First-principles data

compound; symmetry; functional; result
GdVF6; Fm-3m; r²SCAN+U; "Gd 5d orbital occupancy per atom 0.9; centre of gravity of the occupied Gd 5d states with respect to the top of the valence band -5.25 eV; Gd 4f orbital occupancy per atom 7.1; centre of gravity of the occupied Gd 4f states with respect to the top of the valence band -3.62 eV; V 3d orbital occupancy per atom 2.9; centre of gravity of the occupied V 3d states with respect to the top of the valence band -2.34 eV"
Tl4MgNi4O12; P1; r²SCAN+U; "Tl 6s orbital occupancy per atom 0.8; centre of gravity of the occupied Tl 6s states with respect to the top of the valence band -5.60 eV; Tl 6p orbital occupancy per atom 0.7; centre of gravity of the occupied Tl 6p states with respect to the top of the valence band -3.51 eV; Ni 3d orbital occupancy per atom 8.1; centre of gravity of the occupied Ni 3d states with respect to the top of the valence band -3.22 eV"
Ca2BiVO6; Cmc2_1; r²SCAN; "O 2p orbital occupancy per atom 5.0; centre of gravity of the occupied O 2p states with respect to the top of the valence band -2.49 eV"
Ba2Au4AlSi3; P-4m2; r²SCAN; "Ba 5p orbital occupancy per atom 6.0; centroid of the occupied Ba 5p PDOS (EF = 0) -13.18 eV; Au 5d orbital occupancy per atom 9.6; centroid of the occupied Au 5d PDOS (EF = 0) -5.25 eV; Al 3p orbital occupancy per atom 2.4; centroid of the occupied Al 3p PDOS (EF = 0) -3.35 eV"
C5H16ClN2O4PPd; P-1; r²SCAN+rVV10; "Cl 3p orbital occupancy per atom 5.5; centre of gravity of the occupied Cl 3p states with respect to the top of the valence band -2.33 eV"
CaRh4In3; P4/mmm; r²SCAN; "Rh 4d orbital occupancy per atom 8.6; centroid of the occupied Rh 4d PDOS (EF = 0) -2.12 eV; In 5s orbital occupancy per atom 1.1; centroid of the occupied In 5s PDOS (EF = 0) -6.40 eV; In 5p orbital occupancy per atom 2.1; centroid of the occupied In 5p PDOS (EF = 0) -3.40 eV"
SrZn2Ga5; Immm; r²SCAN; "Zn 3d orbital occupancy per atom 9.9; centroid of the occupied Zn 3d PDOS (EF = 0) -7.99 eV; Ga 4s orbital occupancy per atom 1.3; centroid of the occupied Ga 4s PDOS (EF = 0) -6.15 eV; Ga 4p orbital occupancy per atom 2.4; centroid of the occupied Ga 4p PDOS (EF = 0) -3.72 eV"
YAg(SeO4)2; R-3; r²SCAN; "Ag 4d orbital occupancy per atom 10; centre of gravity of the occupied Ag 4d states with respect to the top of the valence band -0.61 eV; Y 4d orbital occupancy per atom 1.1; centre of gravity of the occupied Y 4d states with respect to the top of the valence band -3.56 eV; Se 4p orbital occupancy per atom 1.4; centre of gravity of the occupied Se 4p states with respect to the top of the valence band -5.59 eV"
SrAu2Zn4; P4_2/mnm; r²SCAN; "Au 5d orbital occupancy per atom 9.8; centroid of the occupied Au 5d PDOS (EF = 0) -5.18 eV; Zn 3d orbital occupancy per atom 10; centroid of the occupied Zn 3d PDOS (EF = 0) -7.67 eV"
Mn2RhAu; Pmmm; r²SCAN; "Mn 3d orbital occupancy per atom 5.5; centroid of the occupied Mn 3d PDOS (EF = 0) -3.61 eV; Rh 4d orbital occupancy per atom 8.6; centroid of the occupied Rh 4d PDOS (EF = 0) -2.72 eV; Au 5d orbital occupancy per atom 9.7; centroid of the occupied Au 5d PDOS (EF = 0) -5.58 eV"
Tl3Cr2USe6; C2/m; r²SCAN+rVV10; "U 5f orbital occupancy per atom 3.0; centroid of the occupied U 5f PDOS (EF = 0) -0.83 eV; Se 4p orbital occupancy per atom 4.5; centroid of the occupied Se 4p PDOS (EF = 0) -3.33 eV"
Sr2Ni5B4; C2/m; r²SCAN; "Ni 3d orbital occupancy per atom 8.9; centroid of the occupied Ni 3d PDOS (EF = 0) -1.95 eV; B 2p orbital occupancy per atom 2.8; centroid of the occupied B 2p PDOS (EF = 0) -4.12 eV"
Y2RhPtGa4; Amm2; r²SCAN; "Ga 4s orbital occupancy per atom 1.1; centroid of the occupied Ga 4s PDOS (EF = 0) -6.74 eV; Ga 4p orbital occupancy per atom 2.2; centroid of the occupied Ga 4p PDOS (EF = 0) -2.99 eV"
Sr2Pd6InSi; C2/m; r²SCAN; "Pd 4d orbital occupancy per atom 9.5; centroid of the occupied Pd 4d PDOS (EF = 0) -2.89 eV; In 5s orbital occupancy per atom 1.3; centroid of the occupied In 5s PDOS (EF = 0) -6.05 eV; In 5p orbital occupancy per atom 2.3; centroid of the occupied In 5p PDOS (EF = 0) -2.45 eV"
V2CrNi9; P4/mmm; r²SCAN; "V 3d orbital occupancy per atom 3.9; centroid of the occupied V 3d PDOS (EF = 0) -2.96 eV; Cr 3d orbital occupancy per atom 5.1; centroid of the occupied Cr 3d PDOS (EF = 0) -2.06 eV; Ni 3d orbital occupancy per atom 8.8; centroid of the occupied Ni 3d PDOS (EF = 0) -2.42 eV"
Ce6US12; R-3; r²SCAN+rVV10; "S 3p orbital occupancy per atom 4.5; centroid of the occupied S 3p PDOS (EF = 0) -2.87 eV"
Ba2RhAuGe; P4/nmm; r²SCAN; "Ba 5p orbital occupancy per atom 6.0; centroid of the occupied Ba 5p PDOS (EF = 0) -14.22 eV; Rh 4d orbital occupancy per atom 8.4; centroid of the occupied Rh 4d PDOS (EF = 0) -2.90 eV; Au 5d orbital occupancy per atom 9.8; centroid of the occupied Au 5d PDOS (EF = 0) -4.98 eV"
CaNiPdGa2; I-4m2; r²SCAN; "Ni 3d orbital occupancy per atom 8.9; centroid of the occupied Ni 3d PDOS (EF = 0) -1.81 eV; Pd 4d orbital occupancy per atom 9.3; centroid of the occupied Pd 4d PDOS (EF = 0) -3.74 eV; Ga 4s orbital occupancy per atom 1.3; centroid of the occupied Ga 4s PDOS (EF = 0) -6.72 eV"
ordered W0.5Mo0.5; Cm; r²SCAN; "W 5d orbital occupancy per atom 4.8; centroid of the occupied W 5d PDOS (EF = 0) -3.16 eV; Mo 4d orbital occupancy per atom 5.2; centroid of the occupied Mo 4d PDOS (EF = 0) -3.08 eV"
Y2AgAu3Ga4; P-4m2; r²SCAN; "Ga 4s orbital occupancy per atom 1.2; centroid of the occupied Ga 4s PDOS (EF = 0) -6.87 eV; Ga 4p orbital occupancy per atom 2.5; centroid of the occupied Ga 4p PDOS (EF = 0) -3.27 eV"
Y4InGe3; Pmm2; r²SCAN; "Y 4d orbital occupancy per atom 2.1; centroid of the occupied Y 4d PDOS (EF = 0) -1.92 eV; In 5s orbital occupancy per atom 1.1; centroid of the occupied In 5s PDOS (EF = 0) -5.81 eV; In 5p orbital occupancy per atom 2.3; centroid of the occupied In 5p PDOS (EF = 0) -2.20 eV"
Dy3Co6Sn5; Immm; r²SCAN; "Dy 5d orbital occupancy per atom 2.3; centroid of the occupied Dy 5d PDOS (EF = 0) -2.58 eV; Co 3d orbital occupancy per atom 7.8; centroid of the occupied Co 3d PDOS (EF = 0) -2.23 eV; Sn 5s orbital occupancy per atom 1.4; centroid of the occupied Sn 5s PDOS (EF = 0) -8.01 eV"
C16H18; C2/c; r²SCAN+rVV10; "C 2p orbital occupancy per atom 3.1; centre of gravity of the occupied C 2p states with respect to the top of the valence band -4.74 eV; H 1s orbital occupancy per atom 0.7; centre of gravity of the occupied H 1s states with respect to the top of the valence band -5.07 eV"
KNa3In9; Cmce; r²SCAN; "K 3p orbital occupancy per atom 6.0; centre of gravity of the occupied K 3p states with respect to the top of the valence band -15.33 eV; In 5s orbital occupancy per atom 1.1; centre of gravity of the occupied In 5s states with respect to the top of the valence band -5.49 eV; In 5p orbital occupancy per atom 2.2; centre of gravity of the occupied In 5p states with respect to the top of the valence band -2.56 eV"